triclinic TlCu3In6SiTe13 (#1), temperature: 300 by Boltzmann equation in r²SCAN+rVV10 => mean lattice thermal conductivity in r2SCAN with dispersion forces at 300 K 0.34 W/(m K), lattice thermal conductivity in its worst direction at 300 K by the Boltzmann equation in r2SCAN 0.29 W/(m K), ratio of the best direction's lattice thermal conductivity to the worst's at 300 K by the Boltzmann equation in r2SCAN 1.30, mean width of the phonons, as a share of their frequency, at 300 K by the Boltzmann equation in r2SCAN 3.96 %, share of the lattice thermal conductivity that is tunnelling between modes at 300 K by the Boltzmann equation in r2SCAN 37.62 %
trigonal WBSe3 (#164), temperature: 300 by Boltzmann equation in r²SCAN+rVV10 => mean lattice thermal conductivity in r2SCAN with dispersion forces at 300 K 48.2 W/(m K), lattice thermal conductivity in its worst direction at 300 K by the Boltzmann equation in r2SCAN 0.99 W/(m K), ratio of the best direction's lattice thermal conductivity to the worst's at 300 K by the Boltzmann equation in r2SCAN 72.75, mean width of the phonons, as a share of their frequency, at 300 K by the Boltzmann equation in r2SCAN 0.20 %, share of the lattice thermal conductivity that is tunnelling between modes at 300 K by the Boltzmann equation in r2SCAN 0.18 %